Simulation summary

crystal  space group  functional  result
HfWMn2  P4/mmm  r²SCAN  plasma frequency ωp 4.31 eV; root mean square (RMS) electron velocity on the Fermi surface 6.52 ×10⁵ m/s; ρ0λ product 17.8 ×10⁻¹⁶ Ω m²; smallest principal plasma frequency 4.30 eV; maximum plasma frequency 4.31 eV; ρλ along the most favorable axis 17.4 ×10⁻¹⁶ Ω m²
NiSe2  P-3m1  r2SCAN+rVV10  plasma frequency ωp 4.42 eV; root mean square (RMS) electron velocity on the Fermi surface 5.68 ×10⁵ m/s; ρ0λ product 15.0 ×10⁻¹⁶ Ω m²; smallest principal plasma frequency 4.33 eV; maximum plasma frequency 4.47 eV; ρλ along the most favorable axis 14.9 ×10⁻¹⁶ Ω m²
Nd3Ni6Ga2  Im-3m  r²SCAN  plasma frequency ωp 2.04 eV; root mean square (RMS) electron velocity on the Fermi surface 1.87 ×10⁵ m/s; ρ0λ product 24.5 ×10⁻¹⁶ Ω m²
ScAuAl  P-62c  r²SCAN  plasma frequency ωp 2.95 eV; root mean square (RMS) electron velocity on the Fermi surface 3.92 ×10⁵ m/s; ρ0λ product 25.4 ×10⁻¹⁶ Ω m²; smallest principal plasma frequency 2.01 eV; maximum plasma frequency 4.24 eV; ρλ along the most favorable axis 13.8 ×10⁻¹⁶ Ω m²
Sc5MgAl3  P63/mcm  r²SCAN  plasma frequency ωp 2.22 eV; root mean square (RMS) electron velocity on the Fermi surface 2.33 ×10⁵ m/s; ρ0λ product 26.5 ×10⁻¹⁶ Ω m²; smallest principal plasma frequency 1.57 eV; maximum plasma frequency 3.13 eV; ρλ along the most favorable axis 13.7 ×10⁻¹⁶ Ω m²
Y5In2Ge2  Cmce  r²SCAN  plasma frequency ωp 2.18 eV; root mean square (RMS) electron velocity on the Fermi surface 2.68 ×10⁵ m/s; ρ0λ product 31.2 ×10⁻¹⁶ Ω m²; smallest principal plasma frequency 1.85 eV; maximum plasma frequency 2.50 eV; ρλ along the most favorable axis 26.8 ×10⁻¹⁶ Ω m²
La3Mg3Al8  Immm  r²SCAN  plasma frequency ωp 2.83 eV; root mean square (RMS) electron velocity on the Fermi surface 4.08 ×10⁵ m/s; ρ0λ product 27.3 ×10⁻¹⁶ Ω m²; smallest principal plasma frequency 2.11 eV; maximum plasma frequency 3.26 eV; ρλ along the most favorable axis 20.3 ×10⁻¹⁶ Ω m²
Ti2Nb4C3As3  C2/c  r²SCAN  plasma frequency ωp 3.44 eV; root mean square (RMS) electron velocity on the Fermi surface 5.19 ×10⁵ m/s; ρ0λ product 22.2 ×10⁻¹⁶ Ω m²; smallest principal plasma frequency 3.35 eV; maximum plasma frequency 3.61 eV; ρλ along the most favorable axis 20.6 ×10⁻¹⁶ Ω m²
InSb3  Amm2  r2SCAN+rVV10  plasma frequency ωp 4.87 eV; root mean square (RMS) electron velocity on the Fermi surface 10.2 ×10⁵ m/s; ρ0λ product 23.9 ×10⁻¹⁶ Ω m²; smallest principal plasma frequency 2.80 eV; maximum plasma frequency 6.94 eV; ρλ along the most favorable axis 13.0 ×10⁻¹⁶ Ω m²
La5Sn13  Immm  r²SCAN  plasma frequency ωp 3.65 eV; root mean square (RMS) electron velocity on the Fermi surface 6.33 ×10⁵ m/s; ρ0λ product 26.1 ×10⁻¹⁶ Ω m²; smallest principal plasma frequency 1.42 eV; maximum plasma frequency 4.58 eV; ρλ along the most favorable axis 17.4 ×10⁻¹⁶ Ω m²
Y2InGe2  Cmmm  r²SCAN  plasma frequency ωp 3.78 eV; root mean square (RMS) electron velocity on the Fermi surface 6.06 ×10⁵ m/s; ρ0λ product 22.9 ×10⁻¹⁶ Ω m²; smallest principal plasma frequency 3.42 eV; maximum plasma frequency 4.23 eV; ρλ along the most favorable axis 18.4 ×10⁻¹⁶ Ω m²
PdSn  P6_3/mmc  r²SCAN  plasma frequency ωp 7.37 eV; root mean square (RMS) electron velocity on the Fermi surface 9.73 ×10⁵ m/s; ρ0λ product 9.45 ×10⁻¹⁶ Ω m²; smallest principal plasma frequency 6.02 eV; maximum plasma frequency 7.95 eV; ρλ along the most favorable axis 8.17 ×10⁻¹⁶ Ω m²
BaCr5S8  C2/m  r²SCAN  plasma frequency ωp 0.66 eV; root mean square (RMS) electron velocity on the Fermi surface 0.69 ×10⁵ m/s; ρ0λ product 89.2 ×10⁻¹⁶ Ω m²; smallest principal plasma frequency 0.34 eV; maximum plasma frequency 0.98 eV; ρλ along the most favorable axis 44.0 ×10⁻¹⁶ Ω m²
Ca2Pt2ZnIn3  Cm  r²SCAN  plasma frequency ωp 4.59 eV; root mean square (RMS) electron velocity on the Fermi surface 6.43 ×10⁵ m/s; ρ0λ product 15.9 ×10⁻¹⁶ Ω m²; smallest principal plasma frequency 3.59 eV; maximum plasma frequency 5.11 eV; ρλ along the most favorable axis 13.4 ×10⁻¹⁶ Ω m²
BaCu6Te6Se  P2  r²SCAN  plasma frequency ωp 0.40 eV; root mean square (RMS) electron velocity on the Fermi surface 2.70 ×10⁵ m/s; ρ0λ product 899 ×10⁻¹⁶ Ω m²; smallest principal plasma frequency 0.28 eV; maximum plasma frequency 0.48 eV; ρλ along the most favorable axis 633 ×10⁻¹⁶ Ω m²
ScHfZnAl  F-43m  r²SCAN  plasma frequency ωp 2.86 eV; root mean square (RMS) electron velocity on the Fermi surface 3.54 ×10⁵ m/s; ρ0λ product 23.9 ×10⁻¹⁶ Ω m²
SrYNi2Ge4  Amm2  r²SCAN  plasma frequency ωp 4.67 eV; root mean square (RMS) electron velocity on the Fermi surface 6.44 ×10⁵ m/s; ρ0λ product 15.0 ×10⁻¹⁶ Ω m²; smallest principal plasma frequency 3.37 eV; maximum plasma frequency 5.45 eV; ρλ along the most favorable axis 10.9 ×10⁻¹⁶ Ω m²
ScRuIrSi2  I-4m2  r²SCAN  plasma frequency ωp 5.00 eV; root mean square (RMS) electron velocity on the Fermi surface 6.98 ×10⁵ m/s; ρ0λ product 13.8 ×10⁻¹⁶ Ω m²; smallest principal plasma frequency 4.40 eV; maximum plasma frequency 6.01 eV; ρλ along the most favorable axis 9.75 ×10⁻¹⁶ Ω m²
Y3Au4Ge4  Immm  r²SCAN  plasma frequency ωp 2.74 eV; root mean square (RMS) electron velocity on the Fermi surface 5.33 ×10⁵ m/s; ρ0λ product 38.5 ×10⁻¹⁶ Ω m²; smallest principal plasma frequency 1.75 eV; maximum plasma frequency 3.82 eV; ρλ along the most favorable axis 21.8 ×10⁻¹⁶ Ω m²
Ni2PtAu  Pmmm  r²SCAN  plasma frequency ωp 5.73 eV; root mean square (RMS) electron velocity on the Fermi surface 4.34 ×10⁵ m/s; ρ0λ product 8.64 ×10⁻¹⁶ Ω m²; smallest principal plasma frequency 5.51 eV; maximum plasma frequency 5.86 eV; ρλ along the most favorable axis 7.98 ×10⁻¹⁶ Ω m²
Ag3Au4Sn2  P-1  r²SCAN  plasma frequency ωp 6.04 eV; root mean square (RMS) electron velocity on the Fermi surface 10.7 ×10⁵ m/s; ρ0λ product 14.8 ×10⁻¹⁶ Ω m²; smallest principal plasma frequency 5.68 eV; maximum plasma frequency 6.25 eV; ρλ along the most favorable axis 13.8 ×10⁻¹⁶ Ω m²
PdPtIn2  Fm-3m  r²SCAN  plasma frequency ωp 7.82 eV; root mean square (RMS) electron velocity on the Fermi surface 11.5 ×10⁵ m/s; ρ0λ product 9.34 ×10⁻¹⁶ Ω m²
Pd5AgZn4  P4/mmm  r²SCAN  plasma frequency ωp 6.89 eV; root mean square (RMS) electron velocity on the Fermi surface 10.9 ×10⁵ m/s; ρ0λ product 11.8 ×10⁻¹⁶ Ω m²; smallest principal plasma frequency 6.36 eV; maximum plasma frequency 7.83 eV; ρλ along the most favorable axis 9.68 ×10⁻¹⁶ Ω m²
BaNi9As5  P6_3/mmc  r²SCAN  plasma frequency ωp 2.23 eV; root mean square (RMS) electron velocity on the Fermi surface 2.11 ×10⁵ m/s; ρ0λ product 22.6 ×10⁻¹⁶ Ω m²; smallest principal plasma frequency 1.51 eV; maximum plasma frequency 2.51 eV; ρλ along the most favorable axis 18.7 ×10⁻¹⁶ Ω m²